- LiBaBS$_{3}$ in P2$_{1}$/c: r2SCAN meta-GGA isochoric heat capacity (50 K) 39.0 J/(mol K), isochoric heat capacity (100 K) 73.8 J/(mol K), isochoric heat capacity (200 K) 108.6 J/(mol K), isochoric heat capacity (298 K) 124.2 J/(mol K), isochoric heat capacity (600 K) 141.0 J/(mol K), isochoric heat capacity (1000 K) 146.4 J/(mol K)
- 2H-WTe2 in P63/mmc: r2SCAN+rVV10 isochoric heat capacity (50 K) 25.5 J/(mol K), isochoric heat capacity (100 K) 51.9 J/(mol K), isochoric heat capacity (200 K) 67.5 J/(mol K), isochoric heat capacity (298 K) 71.4 J/(mol K), isochoric heat capacity (600 K) 74.1 J/(mol K), isochoric heat capacity (1000 K) 74.4 J/(mol K)
- KMoSbO$_{5}$ in P2$_{1}$/c: r2SCAN meta-GGA isochoric heat capacity (50 K) 45.6 J/(mol K), isochoric heat capacity (100 K) 89.6 J/(mol K), isochoric heat capacity (200 K) 133.6 J/(mol K), isochoric heat capacity (298 K) 156.0 J/(mol K), isochoric heat capacity (600 K) 184.0 J/(mol K), isochoric heat capacity (1000 K) 193.6 J/(mol K)
- Hg(HF)$_{2}$(AsF$_{6}$)$_{2}$ in P-1: r2SCAN+rVV10 isochoric heat capacity (50 K) 95 J/(mol K), isochoric heat capacity (100 K) 171 J/(mol K), isochoric heat capacity (200 K) 285 J/(mol K), isochoric heat capacity (298 K) 352 J/(mol K), isochoric heat capacity (600 K) 424 J/(mol K), isochoric heat capacity (1000 K) 446 J/(mol K)
- BaSrMgWO$_{6}$ in F-43m: r2SCAN meta-GGA isochoric heat capacity (50 K) 44 J/(mol K), isochoric heat capacity (100 K) 96 J/(mol K), isochoric heat capacity (200 K) 163 J/(mol K), isochoric heat capacity (298 K) 197 J/(mol K), isochoric heat capacity (600 K) 233 J/(mol K), isochoric heat capacity (1000 K) 243 J/(mol K)
- TiV$_{3}$O$_{8}$ in P1: r2SCAN+U isochoric heat capacity (50 K) 17 J/(mol K), isochoric heat capacity (100 K) 72 J/(mol K), isochoric heat capacity (200 K) 166 J/(mol K), isochoric heat capacity (298 K) 217 J/(mol K), isochoric heat capacity (600 K) 272 J/(mol K), isochoric heat capacity (1000 K) 289 J/(mol K)
- Na$_{2}$PtC$_{2}$ in P-3m1: r2SCAN meta-GGA isochoric heat capacity (50 K) 30.5 J/(mol K), isochoric heat capacity (100 K) 61.0 J/(mol K), isochoric heat capacity (200 K) 89.0 J/(mol K), isochoric heat capacity (298 K) 101.0 J/(mol K), isochoric heat capacity (600 K) 114.0 J/(mol K), isochoric heat capacity (1000 K) 119.5 J/(mol K)
- CaFe$_{3}$O$_{5}$ in Cmcm: r2SCAN+U isochoric heat capacity (50 K) 18.9 J/(mol K), isochoric heat capacity (100 K) 68.4 J/(mol K), isochoric heat capacity (200 K) 144.0 J/(mol K), isochoric heat capacity (298 K) 180.0 J/(mol K), isochoric heat capacity (600 K) 211.5 J/(mol K), isochoric heat capacity (1000 K) 219.6 J/(mol K)
- A-site-ordered perovskite SmCu3Fe4O12: r2SCAN+U isochoric heat capacity (50 K) 40 J/(mol K), isochoric heat capacity (100 K) 136 J/(mol K), isochoric heat capacity (200 K) 296 J/(mol K), isochoric heat capacity (298 K) 380 J/(mol K), isochoric heat capacity (600 K) 464 J/(mol K), isochoric heat capacity (1000 K) 486 J/(mol K)
- CrAsTe in P2$_{1}$3: r2SCAN meta-GGA isochoric heat capacity (50 K) 20.4 J/(mol K), isochoric heat capacity (100 K) 47.1 J/(mol K), isochoric heat capacity (200 K) 65.4 J/(mol K), isochoric heat capacity (298 K) 70.5 J/(mol K), isochoric heat capacity (600 K) 73.8 J/(mol K), isochoric heat capacity (1000 K) 74.4 J/(mol K)
- Cu$_{6}$GeMoS$_{8}$ in P6$_{3}$mc: r2SCAN meta-GGA isochoric heat capacity (50 K) 93 J/(mol K), isochoric heat capacity (100 K) 205 J/(mol K), isochoric heat capacity (200 K) 318 J/(mol K), isochoric heat capacity (298 K) 358 J/(mol K), isochoric heat capacity (600 K) 389 J/(mol K), isochoric heat capacity (1000 K) 395 J/(mol K)
- BiPO4 in P21/m: r2SCAN meta-GGA isochoric heat capacity (50 K) 25.2 J/(mol K), isochoric heat capacity (100 K) 52.2 J/(mol K), isochoric heat capacity (200 K) 83.4 J/(mol K), isochoric heat capacity (298 K) 103.2 J/(mol K), isochoric heat capacity (600 K) 131.4 J/(mol K), isochoric heat capacity (1000 K) 142.2 J/(mol K)
- Y$_{2}$SnSe$_{4}$ in C2/m: r2SCAN+rVV10 isochoric heat capacity (50 K) 75.6 J/(mol K), isochoric heat capacity (100 K) 133.0 J/(mol K), isochoric heat capacity (200 K) 162.4 J/(mol K), isochoric heat capacity (298 K) 168.7 J/(mol K), isochoric heat capacity (600 K) 172.9 J/(mol K), isochoric heat capacity (1000 K) 174.3 J/(mol K)
- BaCrSn2F8 in P-1: r2SCAN+U+rVV10 isochoric heat capacity (50 K) 77 J/(mol K), isochoric heat capacity (100 K) 158 J/(mol K), isochoric heat capacity (200 K) 239 J/(mol K), isochoric heat capacity (298 K) 268 J/(mol K), isochoric heat capacity (600 K) 290 J/(mol K), isochoric heat capacity (1000 K) 296 J/(mol K)
- Co$_{3}$(BO$_{3}$)$_{2}$ (cobalt(II) orthoborate) in P2$_{1}$2$_{1}$2: r2SCAN+U isochoric heat capacity (50 K) 20 J/(mol K), isochoric heat capacity (100 K) 70 J/(mol K), isochoric heat capacity (200 K) 142 J/(mol K), isochoric heat capacity (298 K) 183 J/(mol K), isochoric heat capacity (600 K) 238 J/(mol K), isochoric heat capacity (1000 K) 258 J/(mol K)
- Ba$_{2}$TaMoN$_{5}$ in Cmc2$_{1}$: r2SCAN meta-GGA isochoric heat capacity (50 K) 45.9 J/(mol K), isochoric heat capacity (100 K) 90.9 J/(mol K), isochoric heat capacity (200 K) 144.0 J/(mol K), isochoric heat capacity (298 K) 174.6 J/(mol K), isochoric heat capacity (600 K) 207.9 J/(mol K), isochoric heat capacity (1000 K) 217.8 J/(mol K)
- SnB$_{4}$S$_{7}$ in Pmn2$_{1}$: r2SCAN meta-GGA isochoric heat capacity (50 K) 31 J/(mol K), isochoric heat capacity (100 K) 86 J/(mol K), isochoric heat capacity (200 K) 172 J/(mol K), isochoric heat capacity (298 K) 221 J/(mol K), isochoric heat capacity (600 K) 274 J/(mol K), isochoric heat capacity (1000 K) 289 J/(mol K)
- BaSrAgBi in F-43m: r2SCAN+rVV10 isochoric heat capacity (50 K) 71.2 J/(mol K), isochoric heat capacity (100 K) 90.8 J/(mol K), isochoric heat capacity (200 K) 97.6 J/(mol K), isochoric heat capacity (298 K) 98.8 J/(mol K), isochoric heat capacity (600 K) 99.6 J/(mol K), isochoric heat capacity (1000 K) 99.6 J/(mol K)
- LiNi(SO$_{4}$)F (lithium nickel fluorosulfate) in P-1: r2SCAN+U isochoric heat capacity (50 K) 19.2 J/(mol K), isochoric heat capacity (100 K) 56.0 J/(mol K), isochoric heat capacity (200 K) 107.2 J/(mol K), isochoric heat capacity (298 K) 136.0 J/(mol K), isochoric heat capacity (600 K) 175.2 J/(mol K), isochoric heat capacity (1000 K) 189.6 J/(mol K)
- Fr$_{2}$LiCeBr$_{6}$ in Fm-3m: r2SCAN+U isochoric heat capacity (50 K) 162 J/(mol K), isochoric heat capacity (100 K) 214 J/(mol K), isochoric heat capacity (200 K) 239 J/(mol K), isochoric heat capacity (298 K) 245 J/(mol K), isochoric heat capacity (600 K) 248 J/(mol K), isochoric heat capacity (1000 K) 249 J/(mol K)
- HfTiS4 in P2/m: r2SCAN+rVV10 isochoric heat capacity (50 K) 30.0 J/(mol K), isochoric heat capacity (100 K) 72.0 J/(mol K), isochoric heat capacity (200 K) 118.8 J/(mol K), isochoric heat capacity (298 K) 134.4 J/(mol K), isochoric heat capacity (600 K) 145.8 J/(mol K), isochoric heat capacity (1000 K) 148.2 J/(mol K)
- Mg$_{6}$CoMnO$_{8}$ in P4/mmm: r2SCAN+U isochoric heat capacity (50 K) 13 J/(mol K), isochoric heat capacity (100 K) 85 J/(mol K), isochoric heat capacity (200 K) 234 J/(mol K), isochoric heat capacity (298 K) 307 J/(mol K), isochoric heat capacity (600 K) 373 J/(mol K), isochoric heat capacity (1000 K) 389 J/(mol K)
- Zn2P2Se6 in R-3: r2SCAN+rVV10 isochoric heat capacity (50 K) 91 J/(mol K), isochoric heat capacity (100 K) 161 J/(mol K), isochoric heat capacity (200 K) 211 J/(mol K), isochoric heat capacity (298 K) 229 J/(mol K), isochoric heat capacity (600 K) 244 J/(mol K), isochoric heat capacity (1000 K) 247 J/(mol K)
- Ba$_{4}$Ti$_{3}$O$_{10}$ in Fmm2: r2SCAN meta-GGA isochoric heat capacity (50 K) 63 J/(mol K), isochoric heat capacity (100 K) 160 J/(mol K), isochoric heat capacity (200 K) 289 J/(mol K), isochoric heat capacity (298 K) 347 J/(mol K), isochoric heat capacity (600 K) 401 J/(mol K), isochoric heat capacity (1000 K) 415 J/(mol K)
- RbCrV$_{2}$O$_{7}$ in P2/c: r2SCAN+U isochoric heat capacity (50 K) 32 J/(mol K), isochoric heat capacity (100 K) 82 J/(mol K), isochoric heat capacity (200 K) 158 J/(mol K), isochoric heat capacity (298 K) 200 J/(mol K), isochoric heat capacity (600 K) 250 J/(mol K), isochoric heat capacity (1000 K) 264 J/(mol K)
- Ba$_{2}$Zn$_{2}$As$_{3}$ in C2/m: r2SCAN+rVV10 isochoric heat capacity (50 K) 75.6 J/(mol K), isochoric heat capacity (100 K) 133.7 J/(mol K), isochoric heat capacity (200 K) 162.4 J/(mol K), isochoric heat capacity (298 K) 168.7 J/(mol K), isochoric heat capacity (600 K) 172.9 J/(mol K), isochoric heat capacity (1000 K) 174.3 J/(mol K)
- CaPtF$_{6}$ (calcium hexafluoroplatinate(IV)) in R-3: r2SCAN meta-GGA isochoric heat capacity (50 K) 40.8 J/(mol K), isochoric heat capacity (100 K) 85.6 J/(mol K), isochoric heat capacity (200 K) 138.4 J/(mol K), isochoric heat capacity (298 K) 164.0 J/(mol K), isochoric heat capacity (600 K) 188.8 J/(mol K), isochoric heat capacity (1000 K) 195.2 J/(mol K)
- LaUO$_{2}$Cl$_{2}$ in P4mm: r2SCAN+U isochoric heat capacity (50 K) 37.8 J/(mol K), isochoric heat capacity (100 K) 81.6 J/(mol K), isochoric heat capacity (200 K) 120.0 J/(mol K), isochoric heat capacity (298 K) 133.8 J/(mol K), isochoric heat capacity (600 K) 145.2 J/(mol K), isochoric heat capacity (1000 K) 148.2 J/(mol K)
- Fe$_{2}$Se$_{3}$ (ferric selenide) in C2/m: r2SCAN meta-GGA isochoric heat capacity (50 K) 47.0 J/(mol K), isochoric heat capacity (100 K) 90.5 J/(mol K), isochoric heat capacity (200 K) 114.5 J/(mol K), isochoric heat capacity (298 K) 120.0 J/(mol K), isochoric heat capacity (600 K) 123.5 J/(mol K), isochoric heat capacity (1000 K) 124.5 J/(mol K)
- Ba3CoSb2O9 in P-3m1: r2SCAN+U isochoric heat capacity (50 K) 58 J/(mol K), isochoric heat capacity (100 K) 154 J/(mol K), isochoric heat capacity (200 K) 261 J/(mol K), isochoric heat capacity (298 K) 309 J/(mol K), isochoric heat capacity (600 K) 354 J/(mol K), isochoric heat capacity (1000 K) 366 J/(mol K)
- MnAl$_{2}$SeS$_{3}$ in P1: r2SCAN meta-GGA isochoric heat capacity (50 K) 37.1 J/(mol K), isochoric heat capacity (100 K) 81.2 J/(mol K), isochoric heat capacity (200 K) 131.6 J/(mol K), isochoric heat capacity (298 K) 151.9 J/(mol K), isochoric heat capacity (600 K) 168.0 J/(mol K), isochoric heat capacity (1000 K) 172.2 J/(mol K)
- NiCr$_{2}$S$_{4}$ in C2/m: r2SCAN meta-GGA isochoric heat capacity (50 K) 22.4 J/(mol K), isochoric heat capacity (100 K) 74.9 J/(mol K), isochoric heat capacity (200 K) 134.4 J/(mol K), isochoric heat capacity (298 K) 154.0 J/(mol K), isochoric heat capacity (600 K) 169.4 J/(mol K), isochoric heat capacity (1000 K) 172.9 J/(mol K)